Crystal	Space group	Functional	Density of states at the Fermi energy including spin-orbit interaction [per eV per atom]	Cohesion energy calculated with SO coupling [eV per atom]
CoRh2Ir	Cm	DFT-r2SCAN	0.98	5.38